We ran r²SCAN+U on Rb2Fe(SO4)2·6H2O Tutton salt and found that its total magnetic moment per atom is 0.13 μB per atom.